When CsFe2S3 (#63) (T = 600 K) is calculated with r2SCAN+rVV10, the lattice thermal conductivity κ_L is 1.1 W/m-K, the κ_L (isotopically pure) is 1.1 W/m-K, the lattice thermal conductivity κ_L for 100 nm grains is 0.94 W/m-K, the lattice heat diffusivity is 0.64 mm²/s, the constant-volume heat capacity is 1.63 MJ/(m³ K) and the anharmonic linewidth/frequency (heat-capacity-weighted, %) is 4.8.